DFT results

GGA-PBEsol run on RbO [Immm] finished: unit cell volume (8 atoms) = 173.5 Å³
HSE run on HgBr3 [No. 5] (remark: doubtful: it relaxed to a cell whose proportions differ from the given one's by over 8%) finished: unit cell volume = 679.4 Å³, number of atoms in the cell = 16, volume per atom = 42.47 Å³
r²SCAN+U run on orthorhombic YTiO3 finished: unit cell volume = 232.4 Å³, number of atoms in the cell = 20
HISS run on Ba3Zn2As4 [No. 12] finished: unit cell volume (Z = 2) = 503.4 Å³, volume per atom = 27.97 Å³
LDA run on NaSe [P-1] finished: unit cell volume (4 atoms) = 103.5 Å³
GFN1-xTB (tight binding) run on V4HfCN4 [No. 160] (remark: doubtful: it relaxed to a cell whose proportions differ from the given one's by over 8%) finished: unit cell volume (hexagonal axes) = 259.7 Å³, number of formula units Z = 3
r²SCAN run on Pt8Cu2ZnHg [No. 139] finished: unit cell volume = 356.6 Å³, number of formula units Z = 2
HSE run on Sc2HfIr2 [No. 164] finished: unit cell volume (5 atoms) = 98.54 Å³
PET-OMAD-S (machine-learned potential) run on RbCsAu4As2 [No. 22] (remark: doubtful: it relaxed to a cell whose proportions differ from the given one's by over 8%) finished: unit cell volume = 1023 Å³, number of formula units Z = 4
GGA-PBEsol run on Ta2TiNb12 [I4/m] finished: unit cell volume (Z = 2) = 523.5 Å³, volume per atom = 17.45 Å³
LDA run on defect chalcopyrite CdGa2Te4 finished: unit cell volume (Z = 2) = 430.8 Å³
r²SCAN run on TiNbO4 [Pmn21] finished: unit cell volume (Z = 2) = 133.3 Å³, volume per atom = 11.11 Å³
GGA-PBEsol run on Sr2Mg3PtZn4 [No. 99] finished: unit cell volume (Z = 1) = 219.2 Å³
BEEF-vdW run on HfZrSe4I4 [No. 1] finished: unit cell volume (10 atoms) = 355.5 Å³
r²SCAN+rVV10 run on GdTa6Cl18 [No. 148] finished: unit cell volume (hexagonal axes) = 1874 Å³, number of formula units Z = 3
r²SCAN run on SrP4 [No. 14] finished: unit cell volume = 254.5 Å³, number of atoms in the cell = 10, volume per atom = 25.45 Å³
r²SCAN+U run on Mg2NiWO6 [No. 14] finished: unit cell volume = 202.8 Å³, number of formula units Z = 2
PET-OMat-S (machine-learned potential) run on MnRu4Ga3 [R-3m] (remark: not the ground state) finished: unit cell volume (hexagonal axes, Z = 3) = 328.7 Å³
GGA-PBEsol run on K3NaS4O10 [Pm] finished: unit cell volume = 298.1 Å³, number of atoms in the cell = 18
vdW-DF-cx run on Bi2I4O13 [No. 19] finished: unit cell volume = 1169 Å³, number of formula units Z = 4
MACE-MPA-0 (machine-learned potential) run on PbZn3TeSe3 [No. 6] finished: unit cell volume = 227.0 Å³, number of atoms in the cell = 8, volume per atom = 28.37 Å³
PBEsol+D3 run on Zn2SnSeS3 [Cm] finished: unit cell volume (Z = 2) = 308.2 Å³, volume per atom = 22.01 Å³
GGA-PBEsol run on CaMgTe2 [No. 166] finished: unit cell volume (hexagonal axes) = 341.4 Å³, number of formula units Z = 3
r²SCAN run on MoSiC2 [No. 115] finished: unit cell volume = 92.99 Å³, number of formula units Z = 2